Simulation summary

formula & symmetry & case & functional & remark & result \\
\hline
Co(AsF3)2(AsF6)2 & P2_1/c & - & r2SCAN+U+rVV10 & without LO-TO splitting & top zone-centre optical mode 775 cm^-1 \\
PdCu4Zn & C2/m & - & r2SCAN & metallic, and in good metals electrons carry most of the heat & K/G 2.91; longitudinal wave velocity 4.94 km s⁻¹; shear wave velocity 2.40 km s⁻¹; mean sound velocity v_m 2.69 km s⁻¹; Debye characteristic temperature 347 K; minimum lattice contribution to the thermal conductivity 1.0 W/mK \\
L12 FePt3 & - & - & PBEsol & - & current-weighted MFP at 300 K 5.5 nm; absolute spin polarisation of the current 0.0 % \\
monoclinic HfO2 & P21/c & Ca on Hf's site next to a vacancy of O & r2SCAN & - & charge-state transition level (0/−1) referenced to the VBM 3.49 eV; charge-state transition level (−1/−2) referenced to the VBM 4.19 eV \\
SrSnN2 & I-42d & - & PBEsol & - & wavenumber of the lowest-lying optical phonon at the Brillouin zone centre (negative if imaginary) 113.3 cm^-1 \\
Pd2AsTe3 & P-3m1 & - & MACE-MPA-0 (machine-learned potential) & - & volume 24.2 Å^3/atom \\
P-3m1 Ge2As2Te5(0001) on P43212 Y2Ge2O7(100) & - & - & r2SCAN+rVV10 & - & interfacial work of separation 0.47 J/m2; shortest film–substrate distance 2.82 Å; interfacial dipole -0.48 eV \\
Co3Al2Ge2 & Immm & +1% biaxial strain in the (100) plane & PBEsol & - & volume 12.8 Å^3/atom \\
Cu2ScInO4 & P-3m1 & V_In defect & r2SCAN with HSE06 band edges & further charges may be stable & ZPL (e⁻ capture at q = -2) 0.97 eV; Franck-Condon shift d_FC for capture of an electron by a center of charge -2 0.53 eV; average phonon energy for electron capture in charge state -2 63 meV; Huang–Rhys factor (lower bound) for electron capture in the -2 charge state 8.4; classical ΔE_b for nonradiative electron capture at charge -2 0.09 eV \\
FePdPt2O6 & Cmmm & 300 K & r2SCAN+U & - & phonon thermal conductivity (κ_ph) 32 W/mK; monoisotopic lattice thermal conductivity 33 W/mK; polycrystalline lattice thermal conductivity (100 nm grain size) 15 W/mK; lattice thermal diffusivity 12 mm²/s; C_V per unit volume 2.70 MJ/(m³ K); heat-capacity-weighted anharmonic phonon linewidth as a percentage of frequency 0.75 \\
LiTaN2 & R-3m & - & r2SCAN & - & crystallographic density D_x 8.61 g/cc; cohesive energy 6.01 eV atom⁻¹ \\
SrZnO2 & Pnma & Cl_O defect, crystallographic site 4c, frac. coords. [0.26, 0.25, 0.46] & HSE06 & - & charge-state transition level (+1/0) referenced to the VBM 3.80 eV; charge-state transition level (+1/0) under the CBM 0.03 eV \\